First-principles data

Rb4Mo5O15(SeO3)2·2H2O [C2]
functional: r2SCAN meta-GGA
mean Rb Bader volume: 27.0 Å3
mean Mo Bader volume: 9.4 Å3
mean H Bader volume: 2.1 Å3
mean Se Bader volume: 14.8 Å3
mean O Bader volume: 16.7 Å3

Sc4MgRh5 [P4/mmm]
functional: r2SCAN meta-GGA
reflectance (λ = 450 nm): 33 %
reflectance (λ = 550 nm): 49 %
reflectance (λ = 633 nm): 59 %
reflectance (λ = 650 nm): 61 %

Cm3Si2S8I [C2/c]
functional: r2SCAN meta-GGA
E_VBM − E_VBM(opposite spin): 0.04 eV
opposite-spin CBM relative to the overall CBM: 0.03 eV

ordered Mg0.4Zn0.6Te [I4/mmm]
functional: HSE06 hybrid DFT
remark: doubtful: it includes the strain energy of another functional's geometry
enthalpy of formation: -0.53 eV atom⁻¹